DFT results

orthorhombic ordered Cd₀.₅Zn₀.₅S (Pmc2₁); DFT-r2SCAN; vibrational entropy S_vib at T = 50 K: 9.2 J/(mol K); vibrational entropy S_vib at T = 100 K: 23.8 J/(mol K); vibrational entropy S_vib at T = 200 K: 48.2 J/(mol K); vibrational entropy S_vib at T = 298 K: 65.6 J/(mol K); vibrational entropy S_vib at T = 600 K: 99.0 J/(mol K); vibrational entropy S_vib at T = 1000 K: 124.0 J/(mol K)
rhombohedral Ag₃SbTe₃ (R3̄); r²SCAN+rVV10; vibrational entropy S_vib at T = 50 K: 82.6 J/(mol K); vibrational entropy S_vib at T = 100 K: 174.3 J/(mol K); vibrational entropy S_vib at T = 200 K: 286.3 J/(mol K); vibrational entropy S_vib at T = 298 K: 354.2 J/(mol K); vibrational entropy S_vib at T = 600 K: 475.3 J/(mol K); vibrational entropy S_vib at T = 1000 K: 564.2 J/(mol K)